monoclinic Al₅AsSb₄ (space group Cm)
functional: PET-OMAD-S (machine-learned potential)
cell volume: 556.8 Å³
number of formula units Z: 2

Li3Ga5N6 (space group Cm)
functional: HSEsol
cell volume (Z = 4): 572.3 Å³
volume per atom: 10.22 Å³

monoclinic NbAsP (space group Cm)
functional: N12
cell volume (Z = 4): 193.2 Å³

tetragonal PbCaS₂ (space group P4/mmm)
functional: r2SCAN+rVV10
cell volume (Z = 1): 99.00 Å³